{"formula": "CoTi₂", "sg": "Fm3̄m", "xc": "PBE", "unit cell volume [Å³]": 194.9, "number of atoms in the cell": 12, "volume per atom [Å³]": 16.24}
{"formula": "HfGeO₄", "sg": "Cmmm", "xc": "PBE", "unit-cell volume [Å³]": 134.5, "number of atoms in the cell": 12, "volume per atom [Å³]": 11.21}
{"formula": "Li₂Mg(CO₃)₂", "sg": "R3̄", "xc": "r2SCAN+rVV10", "unit cell volume (hexagonal axes, 33 atoms) [Å³]": 294.0, "volume per atom [Å³]": 8.910}
{"formula": "ZrNi₂P₂", "sg": "P3̄m1", "xc": "PET-OMAD-S (machine-learned potential)", "volume of the conventional unit cell (Z = 1) [Å³]": 70.20}
{"formula": "delafossite LuAgO₂", "xc": "MACE-MPA-0 (machine-learned potential)", "unit-cell volume (hexagonal axes) [Å³]": 190.3, "number of formula units Z": 3}
{"formula": "YLuZrP₃", "sg": "Cmcm", "xc": "HSE06", "cell volume V (24 atoms) [Å³]": 490.8, "volume per atom [Å³]": 20.45}
{"formula": "CaZrGeO₅", "sg": "P1̄", "xc": "SevenNet-l3i5 (machine-learned potential)", "volume of the unit cell (Z = 2) [Å³]": 221.0}
{"formula": "Cu₁₅Ge₄", "sg": "I4̄3d", "xc": "r2SCAN", "volume of the unit cell [Å³]": 934.8, "number of formula units Z": 4}
{"formula": "anti-CdI2-type Ti₂O", "xc": "LAK", "volume of the conventional unit cell (Z = 1) [Å³]": 37.61}
{"formula": "InGaP₂", "sg": "I4̄2d", "xc": "r2SCAN", "volume of the unit cell [Å³]": 1097, "number of formula units Z": 12}
{"formula": "C15 ErPt₂", "xc": "PBE+D3", "cell volume V (Z = 8) [Å³]": 435.1}
{"formula": "La₂PdZnSb₂O₂", "sg": "P4̄m2", "xc": "TM", "unit cell volume [Å³]": 164.3, "number of formula units Z": 1}
{"formula": "CuMg3O4", "sg": "I4/mcm", "xc": "r2SCAN+U", "cell volume [Å³]": 299.2, "number of atoms in the cell": 32}
{"formula": "CuInSe₂", "sg": "R3m", "xc": "PBE", "cell volume V (hexagonal axes) [Å³]": 305.2, "number of formula units Z": 3, "volume per atom [Å³]": 25.44}
{"formula": "Al₂NP", "sg": "P3m1", "xc": "PET-OMat-S (machine-learned potential)", "unit cell volume [Å³]": 61.01, "number of atoms in the cell": 4}
{"formula": "Ta2NiAl3", "sg": "R-3m", "xc": "rVV10", "cell volume (hexagonal axes) [Å³]": 270.1, "number of atoms in the cell": 18, "volume per atom [Å³]": 15.01}
{"formula": "Li2CdSn", "sg": "Fm-3m", "xc": "revPBE", "unit cell volume [Å³]": 316.0, "number of atoms in the cell": 16, "volume per atom [Å³]": 19.75}
{"formula": "InLiS", "sg": "P4/mmm", "xc": "WC", "unit-cell volume (Z = 1) [Å³]": 64.17}
{"formula": "NbS2", "sg": "P42/mnm", "xc": "PBEsol", "volume of the unit cell [Å³]": 118.7, "number of formula units Z": 2}
{"formula": "Na3SeF", "sg": "Pm-3m", "xc": "HSE06", "cell volume V [Å³]": 91.00, "number of formula units Z": 1, "volume per atom [Å³]": 18.20}
{"formula": "chalcopyrite ZnSiAs₂", "xc": "PBEsol", "cell volume V [Å³]": 342.1, "number of atoms in the cell": 16}
{"formula": "Li4H3O3Br", "sg": "P21/m", "xc": "MACE-MPA-0 (machine-learned potential)", "unit-cell volume (Z = 2) [Å³]": 284.6}
{"formula": "SrHfO₃", "sg": "R3̄", "xc": "r2SCAN", "cell volume (hexagonal axes) [Å³]": 443.7, "number of atoms in the cell": 30}
{"formula": "CoZnAsBr", "sg": "R3m", "xc": "PBEsol", "unit cell volume (hexagonal axes, Z = 3) [Å³]": 234.2}
{"formula": "Li₄AuI₂Cl", "sg": "P2/m", "xc": "r2SCAN", "volume of the unit cell [Å³]": 181.1, "number of formula units Z": 1, "volume per atom [Å³]": 22.63}
{"formula": "Ga3OCl5", "sg": "P-1", "xc": "r2SCAN", "cell volume V (18 atoms) [Å³]": 481.0}
{"formula": "BaIrRh₂In₄", "sg": "C2/m", "xc": "PET-OMat-S (machine-learned potential)", "volume of the conventional unit cell (Z = 2) [Å³]": 369.7}
{"formula": "W6IrRh", "sg": "Pm-3", "xc": "AM05", "cell volume [Å³]": 120.4, "number of atoms in the cell": 8, "volume per atom [Å³]": 15.05}
{"formula": "Ca4SiGeO8", "sg": "F222", "xc": "HSE06", "volume of the conventional unit cell [Å³]": 761.7, "number of formula units Z": 4}
{"formula": "Ba₄Ti₃SnO₁₂", "sg": "R3m", "xc": "MACE-MPA-0 (machine-learned potential)", "cell volume (hexagonal axes, 60 atoms) [Å³]": 824.0, "volume per atom [Å³]": 13.73}
{"formula": "lautite (CuAsS)", "xc": "PET-OMAD-S (machine-learned potential)", "unit-cell volume [Å³]": 226.9, "number of formula units Z": 4, "volume per atom [Å³]": 18.91}
{"formula": "Co₇Ga₃", "sg": "C2/m", "xc": "r2SCAN", "unit cell volume [Å³]": 231.2, "number of atoms in the cell": 20}